Computed values

| Formula | Symmetry | Method | Conventional cell volume [Å³] | Number of atoms in the cell |
|---|---|---|---|---|
| TiFePb | Cmcm | PBEsol | 192.8 | 12 |